{"compound": "SrHSI", "space_group": "P6_3mc", "method": "HLE16", "mean electronic dielectric constant ε∞": 2.786, "long-wavelength refractive index n∞ averaged over polarisation directions": 1.669, "ne − no": -0.036}
{"compound": "L12 FeNi3", "space_group": "Pm-3m", "method": "vdW-DF-cx", "length of lattice vector a [Å]": 3.498, "measured": "a = 3.55 Å (cP4)"}
{"compound": "V12Ga3Ge", "space_group": "Pmmm", "method": "r2SCAN", "plasma frequency [eV]": 2.94, "root-mean-square Fermi velocity [×10⁵ m/s]": 2.05, "product of resistivity and mean free path [×10⁻¹⁶ Ω m²]": 12.5, "minimum plasma frequency [eV]": 2.86, "maximum Drude plasma frequency [eV]": 3.01, "ρ × λ (best axis) [×10⁻¹⁶ Ω m²]": 11.9}
{"compound": "Gd4Mo4O11", "space_group": "Pbam", "method": "r²SCAN+U", "elastic modulus c44 [GPa]": 42.1, "elastic modulus c55 [GPa]": 41.5, "elastic modulus c66 [GPa]": 63.1}